Simulation summary

Crystal; Space group; Case; Theory; E_ads(H) from HSE06 [eV]
AlRu2Y2; No. 71; (001) surface plane; the study of adsorption in HSE06 (starting from r²SCAN's structures); -0.671
beta-HgO2; -; (010) surface plane; the study of adsorption in HSE06 (starting from r²SCAN's structures); -1.46